At the DFT (r2SCAN) level, SnTeZr [P4/nmm] shows a conventional cell volume (Z = 2) of 147.5 Å³.

At the DFT (PBEsol) level, GeO4Pb [P21/c] shows a unit-cell volume (12 atoms) of 128.5 Å³.